Calculated properties

compound; method; remark; vibrational entropy at 300 K [k_B per atom]; zero-point energy (ZPE) [meV per atom]
amorphous 39.7HfO2-32.1SiO2-14.1Al2O3-14.1Y2O3 (mol%); r²SCAN+rVV10; a learned potential made the glass; 2.10; 80.5
a-Si0.53Mg0.47O0.749N0.521; r²SCAN+rVV10; a learned potential made the glass; 1.64; 94.1
amorphous 67.5SnO2-19.9Al2O3-12.6Ga2O3 (mol%); r²SCAN+rVV10; a learned potential made the glass; 2.10; 75.5
amorphous As31Ge17Se29Te23; r²SCAN+rVV10; a learned potential made the glass; 5.08; 25.5
amorphous 81.8TiO2-10.5Ta2O5-7.7BaO (mol%); r²SCAN+rVV10; a learned potential made the glass; 2.23; 72.6
amorphous 38.9Al2O3-47.2HfO2-13.9TiO2 (mol%); r²SCAN+rVV10; a learned potential made the glass; 1.92; 80.8
amorphous Fe69P24B7; DFT (r2SCAN); a learned potential made the glass; 3.18; 45.0
amorphous 66.7In2O3·33.3SnO2; r²SCAN+rVV10; a learned potential made the glass; 2.66; 61.7